Calculated properties

Ba2Mg9Al3 [C2/c, monoclinic] | DFT-r2SCAN | unit cell volume: 1411 Å³ | number of atoms in the cell: 56
C17H16N4O2 [P-1, triclinic] | r2SCAN+rVV10 | unit cell volume: 720.7 Å³ | number of formula units Z: 2 | volume per atom: 9.240 Å³
ZrAlSe [P4/nmm] | DFT-r2SCAN | unit cell volume (6 atoms): 119.3 Å³
Mn2Co4GaAl [P4/mmm, tetragonal] | DFT-r2SCAN | unit cell volume: 91.12 Å³ | number of formula units Z: 1
Ta3Nb7Si4B2 [Cm, monoclinic] | DFT-PBE | unit cell volume: 486.4 Å³ | number of formula units Z: 2
Hg4Sr3ZnO8 [R-3m] | DFT-PBEsol | unit cell volume (hexagonal axes, Z = 3): 864.6 Å³
NiSi3P4 [I-42m, tetragonal] | DFT-r2SCAN | unit cell volume (Z = 2): 276.8 Å³
Nb3W5 [Cmmm, orthorhombic] | PET-OMat-S (machine-learned potential) | unit cell volume: 269.8 Å³ | number of formula units Z: 2 | volume per atom: 16.86 Å³
CaAg10Al2 [C2/m, monoclinic] | DFT-r2SCAN | unit cell volume (26 atoms): 476.1 Å³
BaIn3Bi2 [C2/m, monoclinic] | rev-vdW-DF2 | unit cell volume (24 atoms): 805.0 Å³
tetragonal SrSnO3 [I4/mcm] | DFT-r2SCAN | unit cell volume: 266.3 Å³ | number of formula units Z: 4
Hf12CdPbGe4C6 [P-6] | DFT-r2SCAN | unit cell volume: 395.0 Å³ | number of formula units Z: 1